Calculated properties

Task: estimate the r2SCAN+DMFT at 600 K with a fixed double counting result for Sc3Cu2Ga (P-3m1).
Answer: magnetic-ion share of the DMFT DOS at the gap edge where that share is smaller (0 if gapless or if a wide band sets the gap) 0.00 %

Task: estimate the r2SCAN+DMFT at 600 K with U = 4.1 eV result for calcite-type VBO₃ (R-3c, no. 167) (u: 4.1, double counting: following, bands: r2scan, kelvin: 600).
Answer: magnetic-ion share of the DMFT DOS at the gap edge where that share is smaller (0 if gapless or if a wide band sets the gap) 92 %

Q: What does r2SCAN+DMFT at 600 K with U = 6.6 eV, J = 0.76 eV and a fixed double counting give for VAl3C3 (P63/mmc) (u: 6.6, j: 0.76, double counting: fixed, bands: r2scan, kelvin: 600)?
A: The magnetic-ion share of the DMFT DOS at the gap edge where that share is smaller (0 if gapless or if a wide band sets the gap) is 0.00 %.

Task: estimate the PBEsol+DMFT at 600 K with U = 7.8 eV result for Li₂Cu₅Si₄O₁₄ (P-1, no. 2) (u: 7.8, double counting: following, bands: pbesol, kelvin: 600).
Answer: magnetic-ion share of the DMFT DOS at the gap edge where that share is smaller (0 if gapless or if a wide band sets the gap) 52 %

Q: What does PBEsol+DMFT at 600 K give for MnVO4 (Cmcm) (double counting: following, bands: pbesol, kelvin: 600)?
A: The magnetic-ion share of the DMFT DOS at the gap edge where that share is smaller (0 if gapless or if a wide band sets the gap) is 53 %.

Q: What does r2SCAN+DMFT at 600 K with a fixed double counting give for B20 RhSi?
A: The magnetic-ion share of the DMFT DOS at the gap edge where that share is smaller (0 if gapless or if a wide band sets the gap) is 0.00 %.

Task: estimate the r2SCAN+DMFT at 600 K with J = 0.6 eV and a fixed double counting result for Ca2NiCoN2 (P42/mnm) (j: 0.6, double counting: fixed, bands: r2scan, kelvin: 600).
Answer: magnetic-ion share of the DMFT DOS at the gap edge where that share is smaller (0 if gapless or if a wide band sets the gap) 0.00 %

Q: What does r2SCAN+DMFT at 600 K with a fixed double counting give for the cobalt nickel germanide Co₃Ni₄Ge (R-3m, no. 166) (double counting: fixed, bands: r2scan, kelvin: 600)?
A: The magnetic-ion share of the DMFT DOS at the gap edge where that share is smaller (0 if gapless or if a wide band sets the gap) is 0.00 %.

Task: estimate the PBEsol+DMFT at 600 K with a fixed double counting result for the copper vanadium sulfide CuV₂S₄ (Fd-3m, no. 227) (double counting: fixed, kelvin: 600).
Answer: magnetic-ion share of the DMFT DOS at the gap edge where that share is smaller (0 if gapless or if a wide band sets the gap) 0.00 %

Task: estimate the PBEsol+DMFT at 600 K with a fixed double counting result for Zr₂VMn₃ intermetallic (P6₃/mmc, no. 194) (double counting: fixed, kelvin: 600).
Answer: magnetic-ion share of the DMFT DOS at the gap edge where that share is smaller (0 if gapless or if a wide band sets the gap) 0.00 % and DMFT lasting moment m averaged over the Mn sites 1.20 μB

Q: What does r2SCAN+DMFT at 600 K with a fixed double counting give for TaMn₂GeC₂ (P6₃/mmc, no. 194) (double counting: fixed, bands: r2scan, kelvin: 600)?
A: The magnetic-ion share of the DMFT DOS at the gap edge where that share is smaller (0 if gapless or if a wide band sets the gap) is 0.00 %.

Q: What does PBEsol+DMFT at 600 K give for the barium vanadium oxide BaV₄O₉ (P2/c, no. 13)?
A: The magnetic-ion share of the DMFT DOS at the gap edge where that share is smaller (0 if gapless or if a wide band sets the gap) is 0.00 %.

Q: What does r2SCAN+DMFT at 600 K give for the barium niobium oxide Ba₄Nb₄O₁₁ (P4/mmm, no. 123)?
A: The magnetic-ion share of the DMFT DOS at the gap edge where that share is smaller (0 if gapless or if a wide band sets the gap) is 0.00 %.

Q: What does r2SCAN+DMFT at 600 K with a fixed double counting give for the molybdenum manganese carbide MoMn₃C₂ (P-3m1, no. 164) (double counting: fixed, bands: r2scan, kelvin: 600)?
A: The magnetic-ion share of the DMFT DOS at the gap edge where that share is smaller (0 if gapless or if a wide band sets the gap) is 0.00 %.

Q: What does PBEsol+DMFT at 600 K with a fixed double counting give for the niobium iron carbide Nb₃Fe₃C (Fd-3m, no. 227) (double counting: fixed, bands: pbesol, kelvin: 600)?
A: The magnetic-ion share of the DMFT DOS at the gap edge where that share is smaller (0 if gapless or if a wide band sets the gap) is 0.00 %.

Q: What does PBEsol+DMFT at 600 K with a fixed double counting give for Fe10Ge3Si3 (P-62m) (double counting: fixed, bands: pbesol, kelvin: 600)?
A: The magnetic-ion share of the DMFT DOS at the gap edge where that share is smaller (0 if gapless or if a wide band sets the gap) is 0.00 %.

Q: What does PBEsol+DMFT at 600 K with a fixed double counting give for the tantalum cobalt silicide Ta₂Co₃Si (P6₃/mmc, no. 194) (double counting: fixed, bands: pbesol, kelvin: 600)?
A: The magnetic-ion share of the DMFT DOS at the gap edge where that share is smaller (0 if gapless or if a wide band sets the gap) is 0.00 %.

Task: estimate the PBEsol+DMFT at 600 K with a fixed double counting result for ordered CoSn₀.₅Ge₀.₅ (P2₁/c, no. 14).
Answer: magnetic-ion share of the DMFT DOS at the gap edge where that share is smaller (0 if gapless or if a wide band sets the gap) 0.00 %

Q: What does PBEsol+DMFT at 600 K with a fixed double counting give for Fe₈Sn intermetallic (R-3, no. 148) (double counting: fixed, bands: pbesol, kelvin: 600)?
A: The magnetic-ion share of the DMFT DOS at the gap edge where that share is smaller (0 if gapless or if a wide band sets the gap) is 0.00 % and the DMFT lasting moment m averaged over the Fe sites is 1.94 μB.

Q: What does r2SCAN+DMFT at 600 K with a fixed double counting give for the chromium phosphide Cr₃P (I-4, no. 82)?
A: The magnetic-ion share of the DMFT DOS at the gap edge where that share is smaller (0 if gapless or if a wide band sets the gap) is 0.00 %.

Task: estimate the PBEsol+DMFT at 600 K with a fixed double counting result for Mn₂Fe₃ intermetallic (C2/c, no. 15).
Answer: magnetic-ion share of the DMFT DOS at the gap edge where that share is smaller (0 if gapless or if a wide band sets the gap) 0.00 % and DMFT lasting moment m averaged over the Mn sites 3.21 μB

Q: What does r2SCAN+DMFT at 600 K with a fixed double counting give for MgV₂Pd₂ intermetallic (I4/mmm, no. 139) (double counting: fixed, bands: r2scan, kelvin: 600)?
A: The magnetic-ion share of the DMFT DOS at the gap edge where that share is smaller (0 if gapless or if a wide band sets the gap) is 0.00 %.

Q: What does r2SCAN+DMFT at 600 K give for popovite (Cu₅O₂(AsO₄)₂)?
A: The magnetic-ion share of the DMFT DOS at the gap edge where that share is smaller (0 if gapless or if a wide band sets the gap) is 54 %.

Q: What does r2SCAN+DMFT at 600 K give for the nickel palladium telluride Ni₃Pd₆Te (C2/m, no. 12) (double counting: following, bands: r2scan, kelvin: 600)?
A: The magnetic-ion share of the DMFT DOS at the gap edge where that share is smaller (0 if gapless or if a wide band sets the gap) is 0.00 %.